Computed values

compound & space group & case & method & remark & result \\
\hline
SrMnO$_{3}$ & C222$_{1}$ & at 300 kelvin & r2SCAN+U & - & κ$_{L}$ ∥ a (within one 100 nm grain) 2.8 W m-1 K-1; b-axis lattice thermal conductivity of a single 100 nm grain 2.9 W m-1 K-1; single-grain lattice thermal conductivity κ$_{l}$ (c axis, 100 nm grain) 3.2 W m-1 K-1 \\
WMo$_{2}$Te$_{4}$Se$_{2}$ & P3m1 & - & HSE06 & - & calculated E$_{g}$ (direct) 0.49 eV; calculated band gap including spin-orbit coupling 0.14 eV; calculated E$_{g}$^dir (with SOC) 0.14 eV \\
RbAgPtCl6 & P312 & - & r2SCAN+rVV10 & - & ⟨q$_{Bader}$⟩(Rb) 0.89 e; ⟨q$_{Bader}$⟩(Ag) 0.63 e; ⟨q$_{Bader}$⟩(Pt) 1.10 e; ⟨q$_{Bader}$⟩(Cl) -0.44 e \\
BaCdPF & P4/nmm & - & diffusion Monte Carlo on cohesion (with LDA's fixed nodes, against r2SCAN) & - & DMC correction to the cohesive energy -0.14 eV per atom \\
K$_{2}$LaYS$_{4}$ & P2/m & - & r2SCAN+rVV10 shifted to the HSE06 gap & - & optical absorption edge at 1 μm⁻¹ (direct transitions only) 3.65 eV; calculated onset energy in excess of the band gap E$_{g}$ 0.33 eV; optical absorption edge at 10 μm⁻¹ (direct transitions only) 3.90 eV; direct absorption coefficient at 589 nm 0.00 per μm; limiting efficiency of a 0.5-micrometre-thick solar cell based on the direct absorption spectrum 0.7 % \\
CdAlBiTe & R3m & - & r2SCAN+rVV10 & - & ΔH$_{f}$ -0.25 eV per atom \\
Zr$_{6}$Al$_{4}$N$_{3}$ & Cmcm & - & LDA & - & cell volume per atom 15.0 Å3/atom \\
Ag(110) [Fm$\bar{3}$m] on a BaCu$_{2}$S$_{2}$(101) [Pnma] substrate & - & - & r2SCAN+rVV10 & - & shortest distance across the interface 2.52 Å; interface dipole Δ -0.0139 eV \\
Ni15Sb4As & P4/mmm & - & r²SCAN & - & ΔH$_{f}$ -0.09 eV per atom \\
BaMg$_{2}$N$_{2}$ & P$\bar{3}$m1 & - & r²SCAN & without LO-TO splitting & highest-frequency Γ mode without LO–TO splitting 501 cm⁻¹ \\
CaMg$_{14}$VO$_{16}$ & Pmmm & - & HSE06 & - & largest magnitude of the magnetisation integrated over one V-centred atomic sphere 2.15 μB \\
C$_{8}$H$_{10}$N$_{4}$O$_{4}$S & P$\bar{1}$ & - & r2SCAN+rVV10 & - & effective mass of holes at 5° to the a-axis 3.5 m0; effective hole mass along a direction 4 degrees from the crystallographic b axis 26 m0 \\